Computed values

- Au2AgGe in P4/mmm: r2SCAN unscreened Drude plasma energy 6.71 eV, minimum principal-axis bare plasma energy ħω_p,min 6.59 eV, −ε<sub>1</sub>/ε<sub>2</sub> at 633 nm 0.42, fraction of incident sunlight absorbed by an opaque specimen 31 %, T<sub>vis</sub> of a 10 nm film 20 %, hyperbolic bandwidth 0.00 eV